Task: estimate the r2SCAN result for the $\mathrm{Cs_{K}}$ defect in K$_2$AuMnBr$_6$ (P-1) (substituted fraction x = 1/6) (remark: doubtful).
Answer: theoretical widest gap near the Fermi level 1.036 eV

Task: estimate the r2SCAN result for Cu$_2$InGaSe$_4$ (I-4).
Answer: mean linear thermal expansion (1000 K) 10.0 ppm/K and mean linear thermal expansion (1300 K) 10.1 ppm/K

Q: What does r2SCAN give for Co$_2$ZnGa (P4/mmm)?
A: The mean Bader charge (Co) is -0.21 e, the mean Bader charge (Zn) is 0.16 e and the mean Bader charge (Ga) is 0.26 e.

Q: What does r2SCAN give for PdCu$_5$Zn$_4$ (C2/m)?
A: The states at the Fermi level is 0.29 per eV per atom.

Task: estimate the r2SCAN result for Ce$_2$PtSi$_2$ (C2/m).
Answer: nearest neighbours (Si–Si) 2.37 Å, nearest neighbours (Pt–Si) 2.45 Å, nearest neighbours (Ce–Pt) 3.05 Å and nearest neighbours (Ce–Si) 3.06 Å

Q: What does r2SCAN give for diopside-type CaMgGe$_2$O$_6$?
A: The rms displacement along one axis at 0 K (Ca) is 0.047 Å, the rms displacement along one axis at 0 K (Mg) is 0.056 Å, the rms displacement along one axis at 0 K (Ge) is 0.035 Å and the rms displacement along one axis at 0 K (O) is 0.056 Å.

Task: estimate the r2SCAN result for Ti substituting for Al in Zr3AlC2 MAX phase (P63/mmc) (1 in 6).
Answer: substitution energy 1.64 eV

Q: What does r2SCAN give for KNa2Ag3SbP (R3m)?
A: The lowest optical phonon at the zone centre (negative if imaginary) is 51.58 cm⁻¹.